{"formula": "orthorhombic Sc₂Cu₃RbS₅", "sg": "Cmcm, #63", "xc": "DFT (r2SCAN)", "effective mass of electrons along the crystallographic a axis [m0]": 0.55, "effective electron mass in the b direction [m0]": 4.0, "electron effective mass along the c axis [m0]": 35}
{"formula": "tetragonal Cu₂NiMg", "sg": "P4/mmm, #123", "xc": "DFT (r2SCAN)", "plasma frequency ωp [eV]": 5.62, "RMS Fermi velocity [×10⁵ m/s]": 8.11, "ρλ [×10⁻¹⁶ Ω m²]": 13.1, "smallest intraband plasma frequency [eV]": 4.34, "maximum plasma frequency [eV]": 6.16, "ρ × λ (best axis) [×10⁻¹⁶ Ω m²]": 11.0}
{"formula": "orthorhombic W₅TiTa₂", "sg": "Pmm2, #25", "xc": "DFT (PBEsol)", "lowest zone-center optical phonon frequency (negative if imaginary) [cm⁻¹]": 89.60, "e-ph coupling constant": 0.798, "electronic mean free path ℓ at 300 K [nm]": 2.416}
{"formula": "Ba2YInTe5", "sg": "Cmc21", "xc": "r2SCAN+rVV10", "nearest-neighbour In–Te distance [Å]": 2.73, "nearest-neighbour Y–Te distance [Å]": 2.99, "nearest-neighbour Ba–Te distance [Å]": 3.47}
{"formula": "monoclinic C₄H₈CaO₁₀P₂", "sg": "P2/c, #13", "xc": "r2SCAN+rVV10", "nearest-neighbour H–O distance [Å]": 1.00, "nearest-neighbour H–C distance [Å]": 1.09, "nearest-neighbour C–O distance [Å]": 1.23, "nearest-neighbour P–O distance [Å]": 1.51, "nearest-neighbour Ca–O distance [Å]": 2.35}
{"formula": "orthorhombic AgCa₄GeN₂", "sg": "Amm2, #38", "xc": "DFT (PBEsol)", "heat of formation [eV atom⁻¹]": -0.72}
{"formula": "Be2Ge2AsP3", "sg": "C2", "case": "(11-1) surface, ending in BeP over GeP, from the bulk band edges", "xc": "hybrid DFT (HSE06)", "CBM depth below vacuum [eV]": 4.13}
{"formula": "Ga5P3Se3", "sg": "Pmm2", "case": "Se on Ga's site, site 2h at 0.5 0.16 0.5", "xc": "DD-RSH-CAM", "remark": "further charges may be stable", "charge-state transition level (0/1+) referenced to the VBM [eV]": 0.29, "charge-state transition level (0/1+) under the CBM [eV]": 1.51, "charge-state transition level (1-/0) referenced to the VBM [eV]": 0.47, "charge-state transition level (1-/0) under the CBM [eV]": 1.33, "charge-state transition level (3-/1-) referenced to the VBM [eV]": 1.73, "charge-state transition level (3-/1-) under the CBM [eV]": 0.07}
{"formula": "rhombohedral Cu₂PdSr", "sg": "R3̄m, #166", "case": "fixed SrAgCu₂ cell", "xc": "DFT (r2SCAN)", "remark": "doubtful", "density of electronic states g(E) within roughly 0.2 eV on either side of the Fermi level [states/eV per atom]": 0.373}
{"formula": "monoclinic TiZnLa₂O₆", "sg": "P2₁/c, #14", "case": "vacancy on the Ti sublattice, under the most favorable growth conditions for the defect", "xc": "r2SCAN with HSE06 band edges", "defect formation energy E^f for a mid-gap Fermi level [eV]": 1.22}
{"formula": "monoclinic VBi₂₅O₄₀", "sg": "C2, #5", "xc": "DFT (r2SCAN)", "average partial charge on bismuth by Bader partitioning [e]": 1.88, "average partial charge on vanadium by Bader partitioning [e]": 2.22, "average partial charge on oxygen by Bader partitioning [e]": -1.23}
{"formula": "orthorhombic Mg₂RhO₅B", "sg": "Pbam, #55", "xc": "DFT (r2SCAN)", "theoretical smallest direct gap [eV]": 1.94}